Simulation summary

| crystal | space group | functional | remark | theoretical Eg^opt (G0W0+BSE) [eV] | measured |
|---|---|---|---|---|---|
| cristobalite-like germanium diselenide | I-42d, #122 | G0W0 with the Wannier-Mott model (from r2SCAN) | estimated for the indirect exciton, with the direct one at 2.96 eV, and with the binding by the Wannier-Mott model | 2.72 | GeSe2 (amorphous): optical gap = 2.24 eV (298 K, approximate) |